Calculated properties

crystal, space group, functional, result
GaAl2Te3, C2/m, r2SCAN+rVV10, electron mass (along b) 0.20 m_e; electron mass (at 19° from [101]) 0.32 m_e; electron mass (at 10° from [10−1]) 0.59 m_e
orthorhombic CaBi2O5, #61, r²SCAN, electron mass (along c) 0.49 m_e; electron mass (along a) 0.52 m_e; electron mass (along b) 0.99 m_e
rhombohedral MgI2, #166, r2SCAN+rVV10, electron mass (in the ab plane) 0.39 m_e; electron mass (along c) 0.56 m_e
trigonal Cs3Zn2PaO6, #164, r²SCAN, electron mass (in the ab plane) 0.95 m_e; electron mass (along c) 7.0 m_e
tetragonal KLu(C2O4)2·4H2O, #88, r2SCAN+rVV10, electron mass (in the ab plane) 6.1 m_e; electron mass (along c) 8.4 m_e
orthorhombic CoPO4, #29, r2SCAN+U, electron mass (along a) 7.7 m_e; electron mass (along b) 9.5 m_e
orthorhombic CrSBr, #59, r2SCAN+rVV10, electron mass (along b) 0.23 m_e; electron mass (along a) 6.8 m_e; electron mass (along c) 33 m_e
monoclinic C8H8O14P2Sn4, #14, r2SCAN+rVV10, electron mass (at 25° from a) 17 m_e